First-principles data

At the DFT (r2SCAN) level, Li3NbO4 [P2/c] shows an isochoric heat capacity (50 K) of 11.2 J/(mol K), an isochoric heat capacity (100 K) of 48.0 J/(mol K), an isochoric heat capacity (200 K) of 116.0 J/(mol K), an isochoric heat capacity (298 K) of 150.4 J/(mol K), an isochoric heat capacity (600 K) of 184.0 J/(mol K) and an isochoric heat capacity (1000 K) of 193.6 J/(mol K).